r2SCAN+D3(BJ) predicts that trigonal Te [P3121, no. 152] has a volume of the unit cell (3 atoms) of 103.2 Å³.
MACE-MPA-0 (machine-learned potential) gives monoclinic Mg3La2Co2 [C2/m, no. 12] a volume of the unit cell of 314.7 Å³ and a number of formula units Z of 2.
DFT (r2SCAN) predicts that Y2MgRhO6 [P21/c] has a volume of the unit cell of 226.6 Å³, a number of atoms in the cell of 20 and a volume per atom of 11.33 Å³.
hybrid DFT (HSE06) gives trigonal Cs2PtTeO6 [P-3m1, no. 164] a cell volume (10 atoms) of 198.3 Å³ and a volume per atom of 19.83 Å³.
PET-OMat-S (machine-learned potential) predicts that CuPt-ordered In2AsSb has a unit cell volume (hexagonal axes) of 397.0 Å³, a number of atoms in the cell of 12 and a volume per atom of 33.08 Å³.
DFT-PBEsol gives Ta2V4C3N3 [P3m1] a volume of the conventional unit cell of 111.7 Å³ and a number of formula units Z of 1.
DFT (r2SCAN) predicts that rhombohedral AuIn2S3Cl [R-3m, no. 166] has a unit cell volume (hexagonal axes, 42 atoms) of 976.9 Å³.
DFT-PBEsol gives orthorhombic Zr3Ir2Cu [Cmmm, no. 65] a conventional cell volume of 206.0 Å³ and a number of formula units Z of 2.
DFT (r2SCAN) predicts that CdTe has a conventional cell volume of 282.1 Å³, a number of atoms in the cell of 8 and a volume per atom of 35.26 Å³.
DFT (r2SCAN) gives orthorhombic Rb2CuClF3 [Aea2, no. 41] a unit cell volume of 579.6 Å³ and a number of atoms in the cell of 28.
DFT (r2SCAN) predicts that tetragonal Sc2Cu2Sn [P4/mbm, no. 127] has a cell volume (Z = 2) of 178.4 Å³.
DFT-PBEsol gives rhombohedral GaAlO3 [R32, no. 155] a unit cell volume (hexagonal axes) of 274.4 Å³ and a number of formula units Z of 6.
MACE-MPA-0 (machine-learned potential) gives tetragonal Ba2Pb2ZrNb3O12 [I4mm, no. 107] a unit cell volume (Z = 2) of 576.6 Å³.
DFT (r2SCAN) gives Nb4VSe8 [P63/mmc] a cell volume of 540.0 Å³ and a number of atoms in the cell of 26.
DFT-PBE gives HgO2 [Pa-3] a volume of the unit cell (Z = 4) of 176.8 Å³ and a volume per atom of 14.74 Å³.
PET-OMat-S (machine-learned potential) predicts that tetragonal LaTi2InC [P4/mmm, no. 123] has a unit cell volume of 99.48 Å³ and a number of atoms in the cell of 5.
r2SCAN+rVV10 gives KAg3S2 [P-3m1] a unit-cell volume (6 atoms) of 153.4 Å³.
DFT (r2SCAN) gives orthorhombic SrCaPb [Pnma, no. 62] a unit-cell volume (Z = 4) of 429.5 Å³ and a volume per atom of 35.79 Å³.
non-SCC DFTB (tight binding) gives monoclinic SiO2 [P21, no. 4] a volume of the conventional unit cell (12 atoms) of 166.9 Å³.
DFT-PBEsol gives orthorhombic InGa3N4 [Pmm2, no. 25] a conventional cell volume of 98.36 Å³ and a number of formula units Z of 1.
DFT-PBEsol predicts that Ga2Ge [C2/m] (remark: doubtful: the cells may differ in a second way, such as a distortion that only some of them made, so their differences needn't come from the stated change) has a unit cell volume of 108.3 Å³ and a number of formula units Z of 2.
DFT (r2SCAN) predicts that orthorhombic Sc2ZrRu [Cmcm, no. 63] has a unit-cell volume of 335.2 Å³, a number of atoms in the cell of 16 and a volume per atom of 20.95 Å³.
DFT (r2SCAN) gives orthorhombic Sn2Ge [Pnna, no. 52] a cell volume V (Z = 8) of 780.5 Å³ and a volume per atom of 32.52 Å³.
SevenNet-l3i5 (machine-learned potential) predicts that Ba2ZrTiO6 [P4/mmm] has a conventional cell volume of 142.5 Å³ and a number of formula units Z of 1.